{"formula": "CaRhN", "sg": "P4/mmm", "xc": "r2SCAN", "absorption cross section per unit volume of a small sphere in water from 400 to 700 nm [μm²/μm³]": 22, "absorption cross section per unit volume of a small sphere in water from 700 to 1350 nm [μm²/μm³]": 4.6}
{"formula": "WRu2P", "sg": "P4/mmm", "xc": "r2SCAN", "D(E_F) with spin-orbit interaction [per eV per atom]": 0.40, "E_coh (SOC) [eV per atom]": 6.02}
{"formula": "fluorite-type platinum dialuminide", "sg": "Fm-3m", "case": "neutral V_Pt, at the Pt-rich extreme", "xc": "r2SCAN", "formation energy E_f [eV]": 3.97}
{"formula": "Zr5Fe4Cu", "sg": "P4/mmm", "xc": "r2SCAN", "mean Bader charge on zirconium atoms [e]": 1.23, "mean Bader charge on iron atoms [e]": -1.24, "mean Bader charge on copper atoms [e]": -1.20}
{"formula": "C8H11N3O3S", "sg": "P-1", "xc": "r2SCAN with spin–orbit coupling", "spin splitting ΔE_VB [meV]": 0.00, "VB spin-splitting coefficient α [eV Å]": 0.00, "CB spin splitting [meV]": 0.00, "conduction-band spin-splitting constant α [eV Å]": 0.00}
{"formula": "CaBi2Te4", "sg": "R-3m", "xc": "r2SCANh", "V/N [Å^3/atom]": 35.6}
{"formula": "Y3AgAl3Ge2", "sg": "P-62m", "xc": "r2SCAN", "colour parameter L*": 77, "CIELAB a*": 4, "b* coordinate in CIELAB colour space": -4, "CIELAB chroma C*": 6}
{"formula": "AgRh(SO4)2", "sg": "C2/m", "xc": "r2SCAN", "energy above the hull (EAH) [meV/atom]": 0.0, "E_coh per atom [eV per atom]": 4.23, "ρ [g/cc]": 4.48}
{"formula": "Mg3IrGa3Ge2", "sg": "P-62m", "xc": "r2SCAN", "reflectivity at 450 nm [%]": 56, "reflectivity at 550 nm [%]": 55, "reflectivity at 633 nm [%]": 51, "reflectivity at 650 nm [%]": 51}
{"formula": "Tl(0001)/GeO2(110) (rutile type) interface", "xc": "r2SCAN+rVV10 with HSE06 band edges", "n-type SBH [eV]": 0.39}
{"formula": "Re2PtC", "sg": "R-3m", "xc": "r2SCAN", "shear elastic modulus [GPa]": 133, "elastic modulus [GPa]": 354}
{"formula": "CaCoP", "sg": "P4/nmm", "xc": "r2SCAN+rVV10", "magnetic moment [Bohr magnetons per atom]": 0.17}
{"formula": "SiS2(110) (Ibam) grown on BaTiO3(11-20) (R3m)", "xc": "r2SCAN+rVV10 with HSE06 band edges", "valence band step from BaTiO3 to SiS2 [eV]": -0.28, "conduction band step from BaTiO3 to SiS2 [eV]": -0.07}
{"formula": "BeZn3S2Se2", "sg": "Cmm2", "case": "neutral V_Se, 32-atom supercell, referenced to the pure elements", "xc": "HSE06", "remark": "doubtful: it includes the strain energy of another functional's geometry", "formation energy E_f [eV]": 3.39}
{"formula": "InO(OH) (indium oxyhydroxide)", "sg": "Pmn21", "case": "conduction-band electrons", "xc": "HSE06 with spin–orbit coupling", "900 K Seebeck coefficient when doped to 1e+18 carriers per cubic centimeter [μV K⁻¹]": -472, "900 K Seebeck coefficient when doped to 1e+19 carriers per cubic centimeter [μV K⁻¹]": -278, "900 K Seebeck coefficient when doped to 1e+20 carriers per cubic centimeter [μV K⁻¹]": -110}
{"formula": "Na3Sr3AlP4", "sg": "P63mc", "xc": "r2SCAN+rVV10", "in-plane (ab) hole effective mass [m0]": 1.7, "m_h* (∥ c) [m0]": 0.41}
{"formula": "Y2Pt2Sn", "sg": "Cmmm", "xc": "r2SCAN", "principal component of the electric field gradient at the yttrium site [×10²¹ V/m²]": 4.03, "asymmetry parameter of the electric field gradient at Y": 0.64, "principal component of the electric field gradient at the tin site [×10²¹ V/m²]": 15.7, "asymmetry parameter of the electric field gradient at Sn": 0.72}
{"formula": "SrPd4AlSn2", "sg": "R-3m", "xc": "r2SCAN", "interband part of Im ε(ω) at a photon energy of 0.5 eV": 38, "interband part of Im ε(ω) at a photon energy of 0.75 eV": 17, "interband part of Im ε(ω) at a photon energy of 1 eV": 16, "interband part of Im ε(ω) at a photon energy of 1.25 eV": 16, "interband part of Im ε(ω) at a photon energy of 1.5 eV": 13, "interband part of Im ε(ω) at a photon energy of 2 eV": 11}
{"formula": "BiTeCl", "sg": "P63mc", "xc": "r2SCAN+rVV10", "Te 5p-band center vs. VBM (occupied states) [eV]": -1.71, "occupation n_3p per Cl atom": 5.5, "Cl 3p-band center vs. VBM (occupied states) [eV]": -2.83}
{"formula": "Li2MoTe3", "sg": "Cm", "xc": "r2SCAN", "formation energy from the elements [eV per atom]": -0.57}
{"formula": "CuRh3O6", "sg": "Cmmm", "xc": "r2SCAN+U", "mean Bader atomic volume of copper [Å³]": 10.3, "mean Bader atomic volume of rhodium [Å³]": 12.3, "mean Bader atomic volume of oxygen [Å³]": 10.3}
{"formula": "Fe(110)/B-terminated aluminium diboride-structured ScB2(11−21) interface", "xc": "r2SCAN+rVV10", "work of separation W_sep [J/m2]": 4.68, "min(W_sep, 2γ_metal) [J/m2]": 4.68, "Young contact angle θ_Y [degrees]": 50, "interface distance d_int [Å]": 1.37}
{"formula": "TlPu2F8", "sg": "C2/m", "xc": "r2SCAN+U", "ρλ figure of merit along the worst transport axis [×10⁻¹⁶ Ω m²]": 249, "spin polarisation of the current [%]": 100}
{"formula": "LuY15Ag16Se32", "sg": "P1", "xc": "HSE06", "ρ [g/cc]": 5.97, "energy relative to competing phases [meV/atom]": 6}
{"formula": "ordered RhIn0.5Ga0.5", "sg": "P4/mmm", "xc": "r2SCAN", "bare Drude plasma energy [eV]": 4.89, "lowest bare plasma energy over all polarisations [eV]": 4.45, "lowest plasmon energy [eV]": 17.16, "fraction of incident sunlight absorbed by an opaque specimen [%]": 46, "visible transmittance T_vis at a film thickness of 10 nm [%]": 30, "hyperbolic window width [eV]": 0.00}
{"formula": "Pt2Zn3Sn2", "sg": "P63/mmc", "xc": "r2SCAN", "principal component of the electric field gradient at the tin site [×10²¹ V/m²]": -1.90, "asymmetry parameter of the electric field gradient at Sn": 0.00}
{"formula": "LaNi2Sn2", "sg": "I4/mmm", "xc": "r2SCAN", "principal component of the electric field gradient at the lanthanum site [×10²¹ V/m²]": -2.40, "asymmetry parameter of the electric field gradient at La": 0.00, "absolute value of the nuclear quadrupole coupling constant of lanthanum [MHz]": 12.0, "highest ν_NQR(La) [MHz]": 2.56, "principal component of the electric field gradient at the nickel site [×10²¹ V/m²]": 0.16, "asymmetry parameter of the electric field gradient at Ni": 0.00}
{"formula": "Ba3Al2As4", "sg": "C2/c", "xc": "r2SCAN+rVV10", "incompressibility [GPa]": 45}
{"formula": "ordered SnSb0.5As1.5(103)", "sg": "Immm", "xc": "LDA", "specific surface energy [J/m2]": 0.48}
{"formula": "amorphous Co73Ge13Zr9B5", "xc": "r2SCAN", "remark": "a learned potential made the glass", "mass density [g/cc]": 8.39}
{"formula": "cubic antiperovskite Sr3SiO", "xc": "r2SCAN", "lowest optical-branch frequency at the BZ center (negative for an imaginary mode) [cm⁻¹]": 69.80}
{"formula": "Ti2Ni2AlSb", "sg": "I-42d", "case": "electrons", "xc": "HSE06 with spin–orbit coupling", "maximum power factor divided by relaxation time at room temperature [×10¹⁰ W/(m K² s)]": 12, "maximum power factor divided by relaxation time at 600 K [×10¹⁰ W/(m K² s)]": 31, "maximum power factor divided by relaxation time at 900 K [×10¹⁰ W/(m K² s)]": 52}